Task: estimate the DFT-r2SCAN result for Hf2Ti4In3N3 (space group C2/c).
Answer: conventional cell volume (Z = 4) 725.8 Å³

Q: What does r2SCAN+U give for Cs2NaCeF6 (space group P-3m1)?
A: The conventional cell volume (Z = 3) is 606.6 Å³.